IrRuSrSi2 (I-4m2, #119); r2SCAN; unit cell volume 180.7 Å³; number of atoms in the cell 10
CsCaP (P4/nmm); optB88-vdW; cell volume V 206.0 Å³; number of atoms in the cell 6
Pt2TaS3Se3 (Cm, #8); rVV10; unit-cell volume 381.7 Å³; number of formula units Z 2
AuIn2 (R-3m); r2SCAN; conventional cell volume (hexagonal axes, Z = 9) 668.0 Å³
ZrNBr (Pmmn, #59); r2SCAN+rVV10; cell volume 128.9 Å³; number of formula units Z 2; volume per atom 21.49 Å³
TiO2 (P63/mmc, #194); PBEsol; unit-cell volume 290.4 Å³; number of formula units Z 4
In4K4As3P (P1, #1); HSE06; unit-cell volume 369.8 Å³; number of formula units Z 1; volume per atom 30.82 Å³
Al3GaBAs5 (R3m, #160); PET-MAD-S 1.6 (machine-learned potential); unit cell volume (hexagonal axes, Z = 3) 632.1 Å³
Mo2W4Nb5Ta (I4mm, #107); r2SCAN; cell volume V (Z = 2) 402.5 Å³; volume per atom 16.77 Å³
BaNdO(BO3) (P-6m2); r2SCAN; conventional cell volume 107.0 Å³; number of formula units Z 1; volume per atom 15.28 Å³
SnGaZr (Cmmm, #65); r2SCAN; cell volume 247.0 Å³; number of atoms in the cell 12
CsCuCm2S4 (Cmcm, #63); r2SCAN+rVV10; unit cell volume 797.8 Å³; number of atoms in the cell 32; volume per atom 24.93 Å³
Tl2InPaF8 (I-4m2); r2SCAN; conventional cell volume 460.8 Å³; number of atoms in the cell 24; volume per atom 19.20 Å³
ZrInCuO4 (R3m, #160); r2SCAN; cell volume (hexagonal axes) 308.5 Å³; number of atoms in the cell 21
CaPtSiGe2 (I4mm); PET-MAD-S 1.6 (machine-learned potential); unit cell volume (10 atoms) 190.2 Å³
MnZnRbCl5 (C2/c, #15); r2SCAN+U+rVV10; unit cell volume 842.9 Å³; number of atoms in the cell 32